Sc2CuIn8 [No. 123] | r2SCAN meta-GGA | plasma frequency: 4.52 eV | rms Fermi velocity: 6.78 ×10⁵ m/s | resistivity times mean free path: 17.9 ×10⁻¹⁶ Ω m² | lowest plasma frequency: 3.77 eV | highest plasma frequency: 4.84 eV | resistivity times mean free path along best axis: 16.3 ×10⁻¹⁶ Ω m²
Sc2IrPd3Si4 [No. 115] | r2SCAN meta-GGA | plasma frequency: 4.42 eV | rms Fermi velocity: 5.65 ×10⁵ m/s | resistivity times mean free path: 14.9 ×10⁻¹⁶ Ω m² | lowest plasma frequency: 4.36 eV | highest plasma frequency: 4.54 eV | resistivity times mean free path along best axis: 14.7 ×10⁻¹⁶ Ω m²
Pd2CuIn [No. 139] | r2SCAN meta-GGA | plasma frequency: 7.06 eV | rms Fermi velocity: 11.0 ×10⁵ m/s | resistivity times mean free path: 11.0 ×10⁻¹⁶ Ω m² | lowest plasma frequency: 6.16 eV | highest plasma frequency: 8.58 eV | resistivity times mean free path along best axis: 7.64 ×10⁻¹⁶ Ω m²
BiMoS [C2/m] | r²SCAN+rVV10 | plasma frequency: 3.44 eV | rms Fermi velocity: 6.41 ×10⁵ m/s | resistivity times mean free path: 27.9 ×10⁻¹⁶ Ω m² | lowest plasma frequency: 2.28 eV | highest plasma frequency: 4.35 eV | resistivity times mean free path along best axis: 19.5 ×10⁻¹⁶ Ω m²